BiZrSbO$_6$ (space group P$\bar{3}$1c, trigonal) by r2SCAN -> unit-cell volume 250.6 Å³, number of atoms in the cell 18
BaEr$_2$CuO$_5$ (space group Pnma, orthorhombic) by B3LYP -> unit-cell volume (Z = 4) 497.2 Å³